According to r2SCAN+rVV10, monoclinic barium calcium silver sulfide Ba2CaAg2S4 (C2/m) has a F_vib(50 K) of 26 meV per atom, a F_vib(100 K) of 21 meV per atom, a F_vib(200 K) of -2 meV per atom, a F_vib(298 K) of -36 meV per atom, a F_vib(600 K) of -184 meV per atom and a F_vib(1000 K) of -440 meV per atom.
According to HSE06+D3, a 2D sheet of monoclinic Hf2SnSSe5 (Cm) (2L) has a computed lowest direct band-gap energy E_dir of 1.482 eV.
According to r2SCAN+rVV10, orthorhombic scandium aluminum selenide ScAlSe3 (Pnma) (T = 600 K) has a single-grain lattice thermal conductivity κl (a axis, 100 nm grain) of 1.1 W/m·K, a grain-interior phonon thermal conductivity parallel to b at 100 nm grain size of 4.9 W/m·K and a single-grain lattice thermal conductivity κl (c axis, 100 nm grain) of 1.2 W/m·K.
According to r2SCAN meta-GGA, tetragonal gadolinium digermanate (P41212) has an electron effective mass mn* (density of states) of 0.49 mₑ, an effective conduction band density of states (300 K) of 8.5e+18 cm⁻³, a gap to the next-higher conduction band in the same spin channel of 0.58 eV, a mh* of 8.2 mₑ, a m*_DOS,h of 10 mₑ and an effective density of states in the valence band at room temperature of 8.5e+20 cm⁻³.
At the r2SCAN meta-GGA level, orthorhombic lanthanum bismuth vanadium oxide LaBi3V4O16 (C222) shows an elastic constant C44 of 77.3 GPa, an elastic constant C55 of 36.2 GPa and an elastic constant C66 of 36.2 GPa.
According to r2SCAN with HSE06 band edges, Ni_{Mg} in hexagonal Ba3MgSb2O9 (P63/mmc) (in the growth limit that most favours this defect) has a defect formation energy of the 0 charge state for EF at the valence band edge of 0.08 eV, a defect formation energy of the -1 charge state for EF at the valence band edge of 4.74 eV, a defect formation energy of the -3 charge state for EF at the valence band edge of 13.86 eV and a defect formation energy of the -4 charge state for EF at the valence band edge of 17.99 eV.
At the r2SCAN+rVV10 level, fcc Pb(100)/tetragonal MnGa(001) shows a work of separation per unit area of 1.92 J/m² and a minimum interfacial distance of 2.75 Å.
At the r2SCAN meta-GGA level, cubic SrInSn4 intermetallic (F-43m) shows a plasma frequency of 4.22 eV, an RMS Fermi velocity of 6.35 ×10⁵ m/s and a ρλ of 20.1 ×10⁻¹⁶ Ω m².
At the HSE06 hybrid DFT level, monoclinic Al7N2As5 (Cm) shows a computed widest gap in the density of states around EF of 0.381 eV and a computed highest occupied to lowest unoccupied eigenvalue gap of 0.381 eV.
At the r2SCAN meta-GGA level, hexagonal Li3Sb (P63/mmc) shows an energy above hull (E_hull) of 0.0 meV per atom, a cohesive energy (E_coh) of 2.56 eV per atom, a mass density of 3.00 g/cc and a formation energy per atom including spin-orbit coupling of -0.742 eV per atom. In the lab, it shows a density of 2.98 g/cm³ (α, from unit cell).
According to r2SCAN meta-GGA, the (110) surface of Ir3Ge (I4/mcm) (ending in half a plane of Ir over Ir) has a surface energy γ of 2.6 J/m².
At the AMSET without the carriers' screening of phonons (r2SCAN's bands fitted to HSE06's, with spin-orbit coupling) level, cubic ordered GaSb0.25As0.75 (P-43m) shows an AMSET carrier mobility at an n-type doping level of 10¹⁹ cm⁻³ and T = 600 K of 697 cm² V⁻¹ s⁻¹.
According to r2SCAN+U, rhombohedral scandium aluminum molybdenum oxide Sc2AlMoO6 (R3) has a Weiss constant θ of -31 K.
At the r2SCAN+rVV10 level, a-HfO2–TiO2 (79 mol% HfO2, 21 mol% TiO2) (remark: a learned potential made the glass) shows a harmonic phonon specific heat at 500 K of 0.364 kJ/(kg K) and a harmonic phonon specific heat at 600 K of 0.376 kJ/(kg K).
At the SevenNet-0 (machine-learned potential) level, monoclinic sodium titanium cobalt oxide Na3TiCo2O6 (C2/m) shows an atomic volume of 11 Å3/atom.
According to r2SCAN meta-GGA, Ba3MgTiWO9 (P63mc) has an average electron effective mass of 1.70 mₑ.
At the r2SCAN+rVV10 with HSE06 band edges level, As_{i} in orthorhombic calcium tin arsenide Ca5Sn2As6 (Pbam) shows an acceptor ionization energy (0/-) of 0.12 eV and a transition level ε(0/-) measured down from the CBM of 0.68 eV.
At the r2SCAN meta-GGA level, orthorhombic Ti5Mo3 intermetallic (Pmm2) shows an unscreened intraband plasma energy of 4.47 eV, a smallest principal Drude plasma energy ħω_p of 3.44 eV, a lowest bulk plasmon energy of 11.22 eV, a localized surface plasmon resonance quality factor −ε1/ε2 at 633 nm of 0.04, a solar energy absorption of an opaque layer of 37 % and a visible transmittance T_vis at a film thickness of 10 nm of 19 %.
At the HSE06 hybrid DFT level, trigonal yttrium lutetium titanium oxide YLuTi2O6 (P-3m1) (in the YLuAl2O6 lattice) (remark: doubtful: a missing or small moment may come from starting with too little spin, or none) shows a maximum site-projected spin moment of 0.000 μ_B.
According to r2SCAN meta-GGA, orthorhombic cobalt ruthenium phosphide CoRuP (Pnma) has an atomic volume of 12 Å3/atom.
At the r2SCAN+U level, CaY2VO6 (P1) shows an absolute value of the nuclear quadrupole coupling constant of vanadium of 7.66 MHz and a maximum vanadium nuclear quadrupole resonance (NQR) frequency of 1.64 MHz.
At the r2SCAN+rVV10 level, monoclinic lanthanum bismuth ruthenium oxide LaBiRuO5 (P21/c) shows an atomic volume of 13 Å3/atom.
According to r2SCAN+rVV10, triclinic C17H17BrClNO3 (P-1) has a number of electrons in occupied 2p states per C atom of 2.7, a centre of gravity of the occupied C 2p states with respect to the top of the valence band of -5.58 eV, a number of electrons in occupied 1s states per H atom of 0.7, a centre of gravity of the occupied H 1s states with respect to the top of the valence band of -6.29 eV, a number of electrons in occupied 2p states per O atom of 4.5 and a centre of gravity of the occupied O 2p states with respect to the top of the valence band of -5.07 eV.
At the r2SCAN meta-GGA level, triclinic silver palladium fluoride Ag4PdF7 (P1) shows a K/G of 6.45, a vl of 3.47 km/s, a transverse speed of sound of 1.24 km/s, a mean sound velocity vm of 1.41 km/s, a TD of 173 K and a minimum lattice thermal conductivity of 0.56 W/m·K.
According to r2SCAN meta-GGA, tetragonal La2ZrIr4Ga3 intermetallic (P-4m2) has a zz component of the La electric-field-gradient tensor in its principal axis system of -2.61 ×10²¹ V/m², a La quadrupolar asymmetry parameter ηQ of 0.35, an absolute value of the nuclear quadrupole coupling constant of lanthanum of 13.0 MHz, a maximum lanthanum nuclear quadrupole resonance (NQR) frequency of 2.75 MHz, a zz component of the Zr electric-field-gradient tensor in its principal axis system of 3.56 ×10²¹ V/m² and a Zr quadrupolar asymmetry parameter ηQ of 0.00.
At the r2SCAN meta-GGA level, orthorhombic strontium yttrium germanide SrYGe3 (Cmcm) shows a zz component of the Sr electric-field-gradient tensor in its principal axis system of -2.70 ×10²¹ V/m², a Sr quadrupolar asymmetry parameter ηQ of 0.14, an absolute value of the nuclear quadrupole coupling constant of strontium of 19.9 MHz, a maximum strontium nuclear quadrupole resonance (NQR) frequency of 3.32 MHz, a zz component of the Y electric-field-gradient tensor in its principal axis system of 0.97 ×10²¹ V/m² and an Y quadrupolar asymmetry parameter ηQ of 0.94.
According to r2SCAN+rVV10 with HSE06 band edges, N on Se's site in Mo2SeS3 (P3m1) (in the growth that favours it most) has a defect formation enthalpy with the Fermi energy at midgap of 1.10 eV.
At the HSE06 + spin-orbit coupling level, holes in Y2GeTaN5 (Cmc21) shows a peak relaxation-time-normalized power factor at room temperature with S at least 100 μV K⁻¹ in absolute value of 4.0 ×10¹⁰ W/(m K² s).
According to r2SCAN meta-GGA, Y2PdAl3 (P63/mmc) has a N(EF) of 0.63 per eV per atom.
At the r2SCAN meta-GGA level, TlGd(SeO4)2 (P-3m1) shows a Weiss constant θ of -0.64 K.
At the r2SCAN + spin-orbit coupling level, conduction electrons in trigonal magnesium niobium oxide Mg4Nb2O9 (P-3c1) shows a thermoelectric power (TEP) at 600 K with doping of 1e+18 per cubic centimetre of -658 μV K⁻¹, a thermoelectric power (TEP) at 600 K with doping of 1e+19 per cubic centimetre of -460 μV K⁻¹ and a thermoelectric power (TEP) at 600 K with doping of 1e+20 per cubic centimetre of -267 μV K⁻¹.
At the r2SCAN+U level, monoclinic copper cobalt manganese oxide Cu2Co3Mn3O16 (Cm) shows an average electron effective mass of 15.00 mₑ.